First-principles data

- triclinic C12H13CdI2N5 (#2): r²SCAN+rVV10 mean Bader basin volume (Cd) 20.4 Å³, mean Bader basin volume (C) 10.1 Å³, mean Bader basin volume (N) 12.3 Å³, mean Bader basin volume (H) 6.7 Å³, mean Bader basin volume (I) 53.6 Å³
- triclinic GaB4As3PSb (#1), +2% biaxial strain in the (100) plane: r2SCAN volume 16.2 Å³ per atom
- hexagonal Cs2S2O6 (cesium dithionate) (#186): r2SCAN energy of formation -1.78 eV per atom
- orthorhombic Sc4ZrIn (#47): r2SCAN Curie temperature 127 K, mean field temperature 176 K, Curie Weiss temperature 176 K, magnon bandwidth 335 meV
- AgP2 (P21/c), electrons: r²SCAN+SOC (remark: The undoped crystal's own electrons and holes change the coefficient by 10 μV/K or more up to 10¹⁸ per cm³ at 900 K, and the second set's often at heavier doping and lower temperature too. Those values hang on the gap, and on giving electrons and holes the same relaxation time. r2SCAN usually makes a gap too narrow. HSE06 gives these bands a gap of 1.23 eV) Seebeck coefficient at 300 K (doping 1e+18 per cm³) -454 μV/K, Seebeck coefficient at 300 K (doping 1e+19 per cm³) -263 μV/K, Seebeck coefficient at 300 K (doping 1e+20 per cm³) -116 μV/K, Seebeck coefficient at 300 K (doping 1e+21 per cm³) -61 μV/K
- tetragonal Pd7InSn2 (#139): r2SCAN nearest neighbours (Pd–Sn) 2.66 Å, nearest neighbours (Pd–In) 2.82 Å, nearest neighbours (Pd–Pd) 2.82 Å
- Pr2SiO4(CN2) (P-1), at 300 K: r2SCAN lattice thermal conductivity 2.4 W/(m K), isotopically pure lattice thermal conductivity 2.5 W/(m K), lattice thermal conductivity in 100 nm grains 2.0 W/(m K), lattice thermal diffusivity 1.2 mm²/s, isochoric heat capacity 2.11 MJ/(m³ K), heat capacity weighted anharmonic linewidth percent of frequency 3.3
- cubic TiPtAuZn (#216): r2SCAN energy of formation -0.58 eV per atom
- rhombohedral Cs2UBr6Cl (#148): r²SCAN+U energy above hull 98 meV/atom, density 4.18 g/cm³
- rhombohedral Sn4SSe3 (#166), -2.4% uniaxial strain along [1-100]: r2SCAN (remark: without LO-TO splitting) top optical phonon 203 cm⁻¹
- monoclinic CsMn2FeO6 (#12), (001) surface plane: r²SCAN+U (remark: may be polar) surface energy 0.89 J/m²
- monoclinic Tl2PbHfSe4 (#15): r²SCAN+rVV10 mean Bader charge (Tl) 0.56 e, mean Bader charge (Pb) 0.96 e, mean Bader charge (Hf) 2.09 e, mean Bader charge (Se) -1.04 e
- MnAl6 (Cmcm), neutral Al vacancy, site 8f at 0 0.36 0.1, Al-rich: r2SCAN defect formation energy 0.87 eV
- tetragonal In4Sb3Se (#121), Ge(Sb) (site 2 of 2), 1 in 12: r2SCAN substitution energy -0.25 eV
- ScCoGe (P4/nmm): r2SCAN energy of formation -0.65 eV per atom
- orthorhombic Au2SiS3 (#36): r²SCAN+rVV10 mean Bader charge (Au) 0.18 e, mean Bader charge (Si) 2.65 e, mean Bader charge (S) -1.00 e